First-principles data

Ti6Ga2C (P-62m) / r2SCAN / magnetic moment per formula unit 0.00 μB
TaCu26 (Fm-3m) / r2SCAN / total magnetic moment per formula unit 0.00 μB
Ba3LaTi4O12 (R32) / r2SCAN / magnetic moment per formula unit 0.00 μB
tetragonal CuCa3N2S (P4/mmm) / r2SCAN+rVV10 (remark: another spin order may be lower) / magnetic moment per formula unit 0.99 μB
triclinic WCrO4F2 (P1) / r2SCAN+U / net moment 2.0 μB/formula unit
tetragonal In2ZnCu4Mn (P4/mmm) / r2SCAN (remark: another spin order may be lower) / total magnetic moment per formula unit 3.92 μB
monoclinic CoCu2F5 (C2/c) / PBE+U (remark: another spin order may be lower) / net magnetic moment 4.0 μB per formula unit
cubic Co20Ti3B6 (Fm-3m) / r2SCAN / net moment per formula unit 23.44 μB